Computed values

## La2Sc2Ge2H (space group I4/mmm)
r²SCAN results
site moments (La): 0.21 μB
site moments (Sc): 0.30 μB
site moments (Ge): -0.06 μB

## TiPdP (space group P-62m)
r²SCAN results
remark: doubtful
resistivity from phonons at 300 K (in the basal plane): 155.8 μΩ cm
resistivity from phonons at 300 K (along c): 150.9 μΩ cm
electron-phonon coupling constant λ: 0.907
electrons' mean free path at 300 K: 1.496 nm

## La3UAs4 (space group Pm-3m)
r²SCAN results
volume: 29 Å³/atom

## Y3GaSe2 (space group Immm), -2% biaxial strain in the (001) plane
PET-OMAD-S (machine-learned potential) results
lowest optical phonon at the zone centre (negative if imaginary): 87.65 cm⁻¹